Simulation summary

Formula & Space group & Method & Result \\
\hline
Ni$_{5}$IrTaTi & Pmm2, orthorhombic & HSE12 & volume of the conventional unit cell 96.95 Å³; number of formula units Z 1; volume per atom 12.12 Å³ \\
Al$_{8}$Rh$_{3}$Ni & Pm-3m, cubic & r²SCAN+rVV10 & cell volume V (12 atoms) 192.4 Å³ \\
Ni$_{3}$WP$_{5}$ & R3m, rhombohedral & r²SCAN+rVV10 & cell volume V (hexagonal axes, 27 atoms) 365.0 Å³; volume per atom 13.52 Å³ \\
Bi5SbS6 & P3m1 & LDA & unit-cell volume (Z = 1) 305.9 Å³; volume per atom 25.49 Å³ \\
SnAu$_{4}$In$_{3}$ & Im-3m, cubic & PET-OMat-S (machine-learned potential) & unit cell volume (Z = 2) 350.3 Å³ \\
CuRh & P-6m2, hexagonal & PET-OMat-S (machine-learned potential) & volume of the unit cell 26.42 Å³; number of atoms in the cell 2 \\
H$_{2}$AsPZrO$_{6}$ & P3, trigonal & r²SCAN+D3(BJ) & cell volume (11 atoms) 140.4 Å³ \\
tetragonal indium(II) telluride & I4/mcm, tetragonal & BLYP & cell volume V (16 atoms) 622.1 Å³ \\
Nb$_{2}$PdO$_{6}$ & Immm, orthorhombic & r2SCAN & conventional cell volume 441.4 Å³; number of formula units Z 4 \\
Al$_{3}$InB$_{2}$As$_{6}$ & P1, triclinic & PBE & conventional cell volume 251.7 Å³; number of formula units Z 1 \\
CaH2 & P42/mnm & HSE06 & unit cell volume (Z = 2) 94.67 Å³ \\
La$_{2}$S$_{3}$ (dilanthanum trisulfide) & Pnma, orthorhombic & vdW-DF-cx & unit-cell volume (20 atoms) 485.8 Å³ \\
ZnSr$_{2}$ & I4/mmm, tetragonal & SevenNet-l3i5 (machine-learned potential) & volume of the conventional unit cell (6 atoms) 235.2 Å³ \\
Lu$_{2}$O$_{2}$S (lutetium oxysulphide) & P-3m1, trigonal & r2SCAN & unit cell volume 76.80 Å³; number of atoms in the cell 5; volume per atom 15.36 Å³ \\
SiNH & P2$_{1}$3, cubic & r2SCAN & unit-cell volume 111.0 Å³; number of formula units Z 4; volume per atom 9.250 Å³ \\
PdRb$_{2}$Cl$_{2}$FBr & Amm2, orthorhombic & PBEsol & volume of the conventional unit cell 407.8 Å³; number of atoms in the cell 14 \\
Zr$_{2}$BaSrO$_{6}$ & P4/mmm, tetragonal & SevenNet-l3i5 (machine-learned potential) & unit cell volume 150.9 Å³; number of formula units Z 1 \\
BaRhBiAs & P4/nmm & r²SCAN+rVV10 & unit cell volume 219.4 Å³; number of atoms in the cell 8 \\
CuAu$_{2}$Mo & P4mm, tetragonal & PBEsol & unit-cell volume 60.45 Å³; number of formula units Z 1 \\
RhRu$_{3}$Sb$_{9}$Te$_{3}$ & R3, rhombohedral & r2SCAN & cell volume V (hexagonal axes) 1217 Å³; number of formula units Z 3; volume per atom 25.35 Å³ \\
BaSr2Y2Cu2PtO10 & Cm & r²SCAN+U & unit-cell volume 495.7 Å³; number of atoms in the cell 36 \\
NaSi$_{3}$BO$_{8}$ & P-1, triclinic & PBEsol & unit-cell volume (Z = 2) 298.2 Å³ \\
In$_{4}$GeO$_{8}$ & C2/m, monoclinic & MACE-MPA-0 (machine-learned potential) & cell volume (Z = 2) 367.7 Å³ \\
LiO$_{4}$I & I4$_{1}$/a, tetragonal & SevenNet-0 (machine-learned potential) & cell volume 374.1 Å³; number of formula units Z 4 \\